First-principles data

With r2SCAN+U, we obtain for Li<sub>4</sub>FeSiO<sub>6</sub> in C2, no. 5 an energy above the hull (EAH) of 42 meV/atom and a density of 3.68 g/cm3.
Calculations on CsUH<sub>2</sub>Cl<sub>8</sub> in P-1, no. 2 with r2SCAN+rVV10 yield an energy above the hull (EAH) of 0.0 meV/atom, a cohesive energy of 3.49 eV atom⁻¹, a density of 3.42 g/cm3 and a formation energy with SOC of -1.674 eV atom⁻¹.
Calculations on KPbSbBr<sub>6</sub> in P-31c, no. 163 with r2SCAN+rVV10 yield an energy above the hull (EAH) of 43 meV/atom, a cohesive energy of 2.81 eV atom⁻¹, a density of 4.25 g/cm3 and a formation energy with SOC of -1.025 eV atom⁻¹.
Calculations on C14H20Br2O2 in P21/c with r2SCAN+rVV10 yield an energy above the hull (EAH) of 157 meV/atom, a cohesive energy of 4.48 eV atom⁻¹ and a density of 1.77 g/cm3.
With r2SCAN, we obtain for SrZn<sub>2</sub>As<sub>2</sub> in P-3m1, no. 164 an energy above the hull (EAH) of 0.0 meV/atom, a cohesive energy of 2.91 eV atom⁻¹ and a density of 5.47 g/cm3.
Calculations on K<sub>4</sub>Ce<sub>3</sub>S<sub>8</sub> in R-3m, no. 166 with r2SCAN+rVV10 yield an energy above the hull (EAH) of 103 meV/atom, a cohesive energy of 4.55 eV atom⁻¹ and a density of 3.00 g/cm3.
Calculations on FrBeCl<sub>3</sub> in C2/m, no. 12 with r2SCAN+rVV10 yield an energy above the hull (EAH) of 0.0 meV/atom, a density of 3.92 g/cm3 and a formation energy with SOC of -2.019 eV atom⁻¹.
Calculations on CeYH<sub>2</sub>Br<sub>4</sub> in P-6m2, no. 187 with r2SCAN+rVV10 yield an energy above the hull (EAH) of 12 meV/atom, a cohesive energy of 4.15 eV atom⁻¹ and a density of 4.90 g/cm3.
With r2SCAN+rVV10, we obtain for CaAlCl5 in C2/c an energy above the hull (EAH) of 55 meV/atom, a cohesive energy of 4.00 eV atom⁻¹ and a density of 2.00 g/cm3.
With r2SCAN+rVV10, we obtain for SrLaAgS<sub>3</sub> in P2<sub>1</sub>/m, no. 11 an energy above the hull (EAH) of 36 meV/atom, a cohesive energy of 5.00 eV atom⁻¹ and a density of 5.01 g/cm3.
Calculations on saltonseaite (K3NaMnCl6) in R-3c with r2SCAN+U+rVV10 yield an energy above the hull (EAH) of 0.0 meV/atom and a density of 2.39 g/cm3.
Calculations on KHgTlTe in F-43m, no. 216 with r2SCAN+rVV10 yield an energy above the hull (EAH) of 33 meV/atom, a cohesive energy of 2.19 eV atom⁻¹, a density of 7.27 g/cm3 and a formation energy with SOC of -0.521 eV atom⁻¹.
With r2SCAN, we obtain for K₂IrCl₄F₂ in C2/m, monoclinic an energy above the hull (EAH) of 12 meV/atom, a cohesive energy of 3.50 eV atom⁻¹, a density of 3.56 g/cm3, a formation energy with SOC of -1.764 eV atom⁻¹ and an atomization energy per atom with SOC of 3.42 eV atom⁻¹.
Calculations on YSiBO<sub>5</sub> in P3<sub>1</sub>, no. 144 with r2SCAN yield an energy above the hull (EAH) of 18 meV/atom, a cohesive energy of 6.87 eV atom⁻¹ and a density of 4.12 g/cm3.
With r2SCAN+rVV10, we obtain for C<sub>9</sub>H<sub>13</sub>N<sub>3</sub>O in P-1, no. 2 an energy above the hull (EAH) of 167 meV/atom, a cohesive energy of 4.65 eV atom⁻¹ and a density of 1.35 g/cm3.
With r2SCAN+rVV10, we obtain for RbMgZnCl<sub>5</sub> in C2/c, no. 15 an energy above the hull (EAH) of 17 meV/atom, a cohesive energy of 3.32 eV atom⁻¹ and a density of 2.83 g/cm3.
With r2SCAN, we obtain for calcium titanium sulfide in Pnma, no. 62 an energy above the hull (EAH) of 66 meV/atom, a cohesive energy of 4.94 eV atom⁻¹ and a density of 3.07 g/cm3.